With r2SCAN meta-GGA, we obtain for tin oxalate in C2/c, #15 a high-frequency dielectric constant of 3.38.
With r2SCAN meta-GGA, we obtain for AgVTeO₅ in P2₁/c, #14 a high-frequency dielectric constant of 4.85, a frequency of the lowest-lying optical mode of 40 cm-1, a highest Γ-point phonon frequency including LO–TO splitting of 939 cm-1, a greatest of the three principal refractive indices of 2.27 and a maximum principal value of the vanadium Born effective charge tensor of 4.61 e.